When Hf6IrN [P-1] is calculated with DFT-r2SCAN, the DOS(E_F) is 0.46 per eV per atom. We ran DFT-r2SCAN on MgZn6Ga6 [#191] and found that its DOS(E_F) is 0.30 per eV per atom.